{"formula": "GaI", "sg": "Cmcm, orthorhombic", "xc": "HSE06+D3", "unit-cell volume [Å³]": 235.4, "number of formula units Z": 4}